RbLiCl2 (space group Cmcm) was studied in r²SCAN+rVV10 (remark: without LO-TO splitting), where its top zone-centre optical mode equals 392 cm^-1.